| crystal | symmetry | functional | result |
|---|---|---|---|
| Ga4PAs3 | Fmm2 | GGA-PBEsol | volume of the conventional unit cell 703.5 Å³; number of formula units Z 4 |
| tetragonal IrAl₅ | P4/mmm | PET-OMat-S (machine-learned potential) | volume of the conventional unit cell 94.38 Å³; number of formula units Z 1 |
| Cu2CdGeTe4 | I-42m | r2SCAN meta-GGA | volume of the conventional unit cell (16 atoms) 458.9 Å³ |
| La2Ir4Sn3Ge | P-4m2 | r2SCAN meta-GGA | volume of the conventional unit cell 212.3 Å³; number of atoms in the cell 10 |
| VMoGaC | P-6m2 | r2SCAN meta-GGA | volume of the conventional unit cell 100.0 Å³; number of atoms in the cell 8 |
| monoclinic Ru₅Rh | C2/m | r2SCAN meta-GGA | volume of the conventional unit cell (Z = 2) 163.6 Å³; volume per atom 13.63 Å³ |
| orthorhombic EuIrGe₂ | Cmcm | r2SCAN meta-GGA | volume of the conventional unit cell 328.2 Å³; number of atoms in the cell 16 |
| monoclinic InC₂O₄Br₃ | C2/m | r2SCAN+rVV10 | volume of the conventional unit cell 897.6 Å³; number of atoms in the cell 40; volume per atom 22.44 Å³ |
| trigonal CrTiSi₃C₅ | P3m1 | LAK | volume of the conventional unit cell 113.4 Å³; number of formula units Z 1 |
| rocksalt lanthanum nitride | Fm-3m | r2SCAN meta-GGA | volume of the conventional unit cell 149.4 Å³; number of atoms in the cell 8 |
| orthorhombic V₂Te₂O₉ | Fdd2 | HSE06 hybrid DFT | volume of the conventional unit cell 1426 Å³; number of formula units Z 8 |
| orthorhombic (H₃O)F | Pnma | r2SCAN+rVV10 | volume of the conventional unit cell 145.0 Å³; number of atoms in the cell 20; volume per atom 7.250 Å³ |
| tetragonal CaNbNO₂ | I4cm | HISS | volume of the conventional unit cell (Z = 4) 245.5 Å³ |
| tetragonal HfZr₃Hg₂ | P4mm | MS-B86bl | volume of the conventional unit cell 132.6 Å³; number of formula units Z 1; volume per atom 22.10 Å³ |
| rhombohedral In₃AlNAs₃ | R3m | GGA-PBEsol | volume of the conventional unit cell (hexagonal axes) 563.4 Å³; number of formula units Z 3 |
| trigonal Ti₃Se₄Te₂ | P3m1 | r2SCAN+D3(BJ) | volume of the conventional unit cell (Z = 1) 212.5 Å³ |